Calculated properties

| crystal | symmetry | system | theory | remark | result | lab value |
|---|---|---|---|---|---|---|
| Pt<sub>5</sub>K | P6/mmm | - | r2SCAN meta-GGA | - | unscreened Drude plasma energy 4.98 eV; minimum unscreened plasma energy over polarizations 4.68 eV; ħω of the lowest plasmon 21.55 eV; −Re(ε)/Im(ε) at a wavelength of 633 nm 0.57; solar energy absorption of an opaque layer 31 %; visible light transmittance of a 10 nm film 22 % | - |
| rhombohedral perovskite lanthanum gallate | - | - | r2SCAN meta-GGA | - | Ga 4p PDOS per atom integrated over occupied states 0.7; VBM-referenced center of mass of the occupied Ga 4p partial DOS -3.48 eV; O 2p PDOS per atom integrated over occupied states 4.9; VBM-referenced center of mass of the occupied O 2p partial DOS -1.80 eV | - |
| PtRh<sub>2</sub>Ir | P4/mmm | (110) facet, 3.8 Å film | HSEsol+SOC | - | electronic density of states near the Fermi level (within about 0.2 eV) 0.993 states/eV per atom | - |
| PbIn2PaBr8 | P2/m | - | r2SCAN+rVV10 | - | enthalpy of formation -1.2 eV atom⁻¹ | - |
| Mo2TeSe2S | P3m1 | electrons | HSE06 with spin–orbit coupling | - | 300 K Seebeck coefficient when doped to 1e+19 carriers per cubic centimeter 20 uV/K; 300 K Seebeck coefficient when doped to 1e+20 carriers per cubic centimeter 15 uV/K | - |
| GdKS<sub>2</sub> | R-3m | at 600 K | r2SCAN+rVV10 | - | grain-interior phonon thermal conductivity parallel to a at 100 nm grain size 2.4 W/m-K; lattice thermal conductivity along the b axis within a single 100 nm grain 2.4 W/m-K; lattice thermal conductivity along the c axis within a single 100 nm grain 0.92 W/m-K | - |
| ordered KI<sub>0.5</sub>Br<sub>0.5</sub> | R-3m | - | r2SCAN+rVV10 | - | EFG tensor eigenvalue V<sub>zz</sub> for K 0.041 ×10²¹ V/m²; asymmetry parameter η of the K EFG tensor 0.00; magnitude of the K quadrupole coupling constant 0.060 MHz; highest ν<sub>NQR</sub>(K) 0.030 MHz; EFG tensor eigenvalue V<sub>zz</sub> for I 3.29 ×10²¹ V/m²; asymmetry parameter η of the I EFG tensor 0.00 | - |
| Zn<sub>2</sub>Rh<sub>7</sub>Sr<sub>3</sub> | R-3m | - | r2SCAN meta-GGA | - | nearest-neighbour bond length d(Rh–Zn) 2.57 Å; first-neighbor distance r(Rh–Rh) 2.68 Å; nearest-neighbour bond length d(Sr–Rh) 3.11 Å; nearest-neighbour bond length d(Sr–Zn) 3.15 Å | - |
| Ga<sub>2</sub>PtNi | C2/m | - | r2SCAN meta-GGA | - | total DOS at the Fermi energy calculated with SOC 0.41 per eV per atom | - |
| δ-tungsten mononitride | - | +2% biaxial strain in the (10-10) plane, other dimensions held | HSE06 hybrid DFT | - | lowest zone-centre optic mode frequency (negative when imaginary) 422.0 1/cm | - |
| Pd<sub>3</sub>MnBa<sub>2</sub>As<sub>4</sub> | P-4m2 | - | r2SCAN meta-GGA | metallic, and in good metals electrons carry most of the heat | Pugh's ratio B/G 2.11; speed of longitudinal sound waves 4.14 km/s; S-wave velocity V<sub>S</sub> 2.24 km/s; Debye sound velocity v<sub>D</sub> 2.49 km/s; T<sub>Debye</sub> 268 K; minimal lattice thermal conductivity (k<sub>min</sub>) 0.62 W/m-K | - |
| AuIrBa<sub>4</sub> | C2/c | 193Ir Mössbauer spectrum | r2SCAN+rVV10 | - | isomeric shift of iridium referred to Ir metal 3.08 mm/s | - |
| GaAg<sub>2</sub>Ca<sub>6</sub> | Fmmm | - | r2SCAN meta-GGA | - | EFG tensor eigenvalue V<sub>zz</sub> for Ag -1.14 ×10²¹ V/m²; asymmetry parameter η of the Ag EFG tensor 0.41; EFG tensor eigenvalue V<sub>zz</sub> for Ga 0.47 ×10²¹ V/m²; asymmetry parameter η of the Ga EFG tensor 0.67; magnitude of the Ga quadrupole coupling constant 1.96 MHz; highest ν<sub>NQR</sub>(Ga) 1.05 MHz | - |
| Bi<sub>2</sub>SnInAu<sub>4</sub> | Imma | - | r2SCAN meta-GGA | - | Bi 6p PDOS per atom integrated over occupied states 3.2; normalized first moment of the occupied Bi 6p projected density of states about E<sub>F</sub> -3.21 eV | - |
| GdZrO4 | #2 | - | r2SCAN meta-GGA | the magnetic order is undecided | magnetic moment per atom 0.3 μB/atom | - |
| hexagonal InSc<sub>3</sub> | - | - | r2SCAN meta-GGA | - | width of the spectral range with hyperbolic behavior 0.00 eV; CIELAB chroma C*<sub>ab</sub> 7; L* 74.9; a* (+ red, − green) 2; color coordinate b* 7; minimum plasma frequency over polarization directions 2.29 eV | - |
| magnesium selenite (MgSeO<sub>3</sub>) | Pnma | point defect Eu<sub>Mg</sub> | r2SCAN with HSE06 band edges | further charges may be stable | no-phonon line energy for electron trapping by the defect in charge state +1 3.23 eV; relaxation energy for electron capture in charge state +1 0.67 eV; ⟨ħω⟩ (e⁻ capture, initial q = +1) 68 meV; Huang–Rhys factor S (lower bound, electron capture, q = +1) 9.8; configuration-coordinate crossing-point barrier for electron capture by the +1 charge state 2.45 eV; PL peak position for radiative electron capture by the +1 charge state 2.56 eV | - |
| K<sub>2</sub>ZnSi<sub>2</sub>O<sub>6</sub> | No. 20 | - | r2SCAN meta-GGA | - | average on-site harmonic force constant for potassium 38 N/m; average on-site harmonic force constant for zinc 202 N/m; average on-site harmonic force constant for silicon 743 N/m; average on-site harmonic force constant for oxygen 313 N/m | - |
| Zn<sub>8</sub>CuPt<sub>2</sub> | Immm | - | r2SCAN meta-GGA | - | modulus of rigidity 27.1 GPa; Young's modulus 75.6 GPa; Poisson ratio 0.39; density ρ 10.3 g/cm3; bulk modulus B 112 GPa; universal anisotropy index (5G_V/G<sub>R</sub> + K<sub>V</sub>/K<sub>R</sub> − 6) 3.7 | - |
| SnGa<sub>2</sub>Pd<sub>2</sub>Sc | P-3m1 | - | r2SCAN meta-GGA | - | imaginary part of the dielectric constant due to interband transitions at 3 eV 9.0; imaginary part of the dielectric constant due to interband transitions at 5 eV 9.9 | - |
| P2<sub>1</sub>/c SrNb<sub>2</sub>O<sub>6</sub> (101) covered by Pm-3m HoHg (110) | - | - | r2SCAN+rVV10 | this method failed a lab check: work of separation | ideal work of separation 2.16 J m-2 | - |
| ZrCu<sub>2</sub>Te<sub>2</sub>S | C2/m | (20-1) facet, terminated by TeS over Zr, from the bulk band edges | r2SCAN meta-GGA | - | surface ionization energy 4.5 eV | - |
| SnPdLa<sub>4</sub> | P2<sub>1</sub>/m | - | r2SCAN meta-GGA | - | La 5d projected DOS at the Fermi level (states/eV per La atom) 1.13; La 4f projected DOS at the Fermi level (states/eV per La atom) 0.11; Pd 4d projected DOS at the Fermi level (states/eV per Pd atom) 0.19; Sn 5s projected DOS at the Fermi level (states/eV per Sn atom) 0.030; Sn 5p projected DOS at the Fermi level (states/eV per Sn atom) 0.28 | - |
| lanthanum hydroxycarbonate (La(CO<sub>3</sub>)(OH)) | P2<sub>1</sub>2<sub>1</sub>2<sub>1</sub> | at 300 K | r2SCAN meta-GGA | - | lattice thermal conductivity along the c axis 1.4 W/m-K | - |
| niobium oxynitride (NbON) | P1 | - | r2SCAN meta-GGA | - | m<sub>e</sub>* 1.90 m_e | - |
| Co<sub>7</sub>Tb<sub>2</sub>B<sub>3</sub> | P6/mmm | - | r2SCAN meta-GGA | 4f moments left out | maximum local magnetic moment 1.95 Bohr magnetons; saturation magnetization 0.47 T; spin polarization ratio at the Fermi energy (absolute value) 59 %; energy advantage of parallel spin alignment over the best alternative arrangement 5 meV per magnetic atom | saturation moment per atom = 0.883 μB |
| La<sub>2</sub>OS<sub>2</sub> | P2<sub>1</sub>/c | at 600 K | r2SCAN meta-GGA | - | cubic anharmonicity of the forces at classical thermal amplitudes as a percentage of the harmonic term 22; four-phonon scattering as a percentage of all scattering of heat-carrying phonons 6; percent of lattice heat conduction due to interband phonon tunneling 19 | - |
| TcCdCl<sub>6</sub> | P-31m | - | r2SCAN+rVV10 | - | mean combined spin moment of each Tc atom and the polarization it induces 3 Bohr magnetons | - |
| AlFe<sub>4</sub> | I4/m | - | r2SCAN meta-GGA | - | volume per atom 12 Å^3/atom | - |
| LaFe12O19 | P63/mmc | - | r2SCAN+U shifted to the HSE06 gap | - | refractive index perpendicular to the c axis at 589 nm 2.58; n (E ∥ c, λ = 589 nm) 2.40 | - |
| SmCo2B2 | #139 | - | r2SCAN meta-GGA | metallic, and in good metals electrons carry most of the heat | Pugh's ratio B/G 1.47; speed of longitudinal sound waves 6.12 km/s; S-wave velocity V<sub>S</sub> 3.66 km/s; Debye sound velocity v<sub>D</sub> 4.05 km/s; T<sub>Debye</sub> 523 K; minimal lattice thermal conductivity (k<sub>min</sub>) 1.4 W/m-K | - |
| substitutional B on the Ge or Si site at the SiO<sub>2</sub>/Si<sub>0.75</sub>Ge<sub>0.25</sub>(001) heterointerface | - | 1.66×10¹⁴ per cm² | r2SCAN meta-GGA | energies inside the insulator are largely the cost of charging the slab; an idealized interface; this method failed its lab check | E<sub>rel</sub> (Ge site, Si<sub>0.75</sub>Ge<sub>0.25</sub> interior, main interface site = 0) 0.44 eV; E<sub>rel</sub> (Si site, Si<sub>0.75</sub>Ge<sub>0.25</sub> interior, main interface site = 0) 0.43 eV; energy at the Ge site in the sixth atomic layer of Si<sub>0.75</sub>Ge<sub>0.25</sub> relative to the main interface site 0.45 eV; ΔE vs. main interface site (Si site, 3rd atomic layer of Si<sub>0.75</sub>Ge<sub>0.25</sub>) 0.38 eV; energy for Si-site substitution in the second Si<sub>0.75</sub>Ge<sub>0.25</sub> atomic layer with respect to the main interfacial site 0.00 eV; energy for Ge-site substitution in the second Si<sub>0.75</sub>Ge<sub>0.25</sub> atomic layer with respect to the main interfacial site 0.25 eV | - |